First-principles data

r²SCAN gives lithium orthogermanate in #63 a magnetic moment per formula unit of 0.00 μB.